YBiSe (P4/nmm), (100) surface, 6.3 Å film by DFT-HSE06 => calculated bandgap energy 0.0 eV
chalcopyrite ZnGeAs2 (I-42d), p-type conduction by r2SCAN+SOC (remark: The undoped crystal's own electrons and holes change the coefficient by 10 μV/K or more up to 10¹⁹ per cm³ at 900 K, and the second set's often at heavier doping and lower temperature too. Those values hang on the gap, and on giving electrons and holes the same relaxation time. r2SCAN usually makes a gap too narrow. HSE06 gives these bands a gap of 0.96 eV) => (S²σ/τ)_max at T = 300 K 8.4 ×10¹⁰ W/(m K² s), (S²σ/τ)_max at T = 600 K 30 ×10¹⁰ W/(m K² s), (S²σ/τ)_max at T = 900 K 58 ×10¹⁰ W/(m K² s)
Ba3(BO3)As (P6_3/mmc), absolute temperature 300 K by DFT-r2SCAN => cubic anharmonicity of the forces at classical thermal amplitudes as a percentage of the harmonic term 15, percentage share of four-phonon interactions in the scattering of heat-conducting phonons 11, percent of lattice heat conduction due to interband phonon tunneling 8
alpha-SnO (P4/nmm) by v2-sregTM => electronic DOS in a window of about ±0.4 eV centered on the Fermi energy 0.052 states/eV per atom
Mg4RhAu2 (R-3m) by DFT-r2SCAN => small-sphere absorption in water over the 400–700 nm range 20 μm²/μm³, small-sphere absorption in water over the 700–1350 nm range 5.2 μm²/μm³
SrV4O10 (P-1) by r2SCAN+U shifted to the HSE06 gap => refractive index n (λ → ∞) 2.23, electronic contribution to the dielectric constant 4.96, RI at 589 nm 2.43, zero-frequency electronic birefringence Δn(0) 0.213, birefringence at a wavelength of 589 nm 0.459, direct-transition absorption onset at α = 1 × 10⁴ cm⁻¹ 2.53 eV
MoTe2 (P63/mmc) by AMSET without the carriers' screening of phonons (r2SCAN's bands fitted to HSE06's, with spin-orbit coupling) => polar optical phonon (POP) fraction of intrinsic hole scattering at 600 K 48 %, best-to-worst-axis S²σ ratio at 600 K from AMSET, at the hole concentration that maximises the best-axis S²σ 7.6, p-type PF_max (AMSET, best axis, 600 K) 169.3 μW/(cm K²), AMSET electrical conductivity at 600 K for a hole concentration of 10¹⁹ cm⁻³ 30 S/cm, AMSET carrier mobility at a p-type doping level of 10¹⁹ cm⁻³ and T = 600 K 19 cm²/Vs
Au9In3Bi2Sb (R3), at a pressure of 2 GPa by DFT-r2SCAN => volume 22 Å^3/atom